DFT results

compound & space group & case & method & remark & result \\
\hline
Ca2RhGa & P21/m & - & r²SCAN & - & interband ε$_{2}$ at 3 eV 7.8; interband ε$_{2}$ at 5 eV 2.7 \\
YRhPt$_{2}$Ge$_{2}$ & P$\bar{3}$m1, no. 164 & - & r²SCAN & - & Y-4d N(E$_{F}$) per eV per Y atom 0.52; Rh-4d N(E$_{F}$) per eV per Rh atom 0.57; Pt-5d N(E$_{F}$) per eV per Pt atom 0.19; Ge-4s N(E$_{F}$) per eV per Ge atom 0.035; Ge-4p N(E$_{F}$) per eV per Ge atom 0.31 \\
YSn$_{2}$ & Cmmm, no. 65 & - & r²SCAN & - & n(Y 4d) per atom summed over filled states 2.2; Y 4d-band center vs. E$_{F}$ (occupied states) -2.25 eV; n(Sn 5s) per atom summed over filled states 1.4; Sn 5s-band center vs. E$_{F}$ (occupied states) -7.24 eV; n(Sn 5p) per atom summed over filled states 2.7; Sn 5p-band center vs. E$_{F}$ (occupied states) -2.62 eV \\
ZrSe$_{2}$S & P2$_{1}$/m, no. 11 & CB electrons & r²SCAN+SOC & The undoped crystal's own electrons and holes change the coefficient by 10 μV/K or more up to 10¹⁹ per cm³ at 900 K, and the second set's often at heavier doping and lower temperature too. Those values hang on the gap, and on giving electrons and holes the same relaxation time. r2SCAN usually makes a gap too narrow. HSE06 gives these bands a gap of 1.25 eV & (S²σ/τ)_max at T = 600 K subject to abs(S) ≥ 100 μV/K 71 ×10¹⁰ W/(m K² s) \\
Ag$_{2}$PdCr$_{2}$S$_{6}$ & C2/m, no. 12 & - & r²SCAN+SOC & - & Cr orbital magnetic moment (spin quantization axis along b) -0.022 Bohr magnetons \\
Ca$_{2}$FeSbO$_{6}$ & I4/m, no. 87 & - & r²SCAN+U & - & Sb–O nearest-neighbor distance 1.97 Å; Fe–O nearest-neighbor distance 1.99 Å; Ca–O nearest-neighbor distance 2.44 Å \\
ZnGeN$_{2}$ & I$\bar{4}$2d, no. 122 & positive charge carriers (holes) & r²SCAN+SOC & - & maximum PF/τ at 300 K 20 ×10¹⁰ W/(m K² s); maximum PF/τ at 600 K 55 ×10¹⁰ W/(m K² s); maximum PF/τ at 900 K 83 ×10¹⁰ W/(m K² s) \\
KCdAs & P4/nmm & at 300 K & r²SCAN+rVV10 & - & 100 × F$_{cubic}$/F$_{harmonic}$ at classical thermal displacements 24; percent of heat-carrying phonon scattering due to four-phonon processes 7; tunnelling contribution as a percentage of thermal conductivity 4 \\
Ba6Au2Al & Fmmm & (100) surface, 5.7 Å film & r²SCAN & - & density of electronic states g(E) within roughly 0.2 eV on either side of the Fermi level 1.069 states/eV per atom \\
Be2CdPbSe4 & I-4 & - & mBEEF & - & hole effective mass m$_{h}$* harmonically averaged over directions 0.549 m_0 \\
DyAgTe2 & P-421m & at 300 K & r²SCAN+rVV10 & - & lattice thermal conductivity κ$_{L}$ of an individual 100 nm crystallite along the a axis 0.91 W/(m K); intragrain lattice thermal conductivity along b for a grain size of 100 nm 0.91 W/(m K); phonon thermal conductivity in the c direction inside one 100 nm grain 0.70 W/(m K) \\
CsTl$_{2}$Mn$_{3}$Cl$_{9}$ & R$\bar{3}$m, no. 166 & - & r²SCAN+U+rVV10 & - & Néel temperature 71 K; MFA critical temperature T$_{c}$ 139 K; Curie–Weiss temperature -151 K; energy width of the spin-wave spectrum 15 meV; maximum spin-wave velocity 6.2 km s⁻¹; min. magnon speed 3.7 km s⁻¹ \\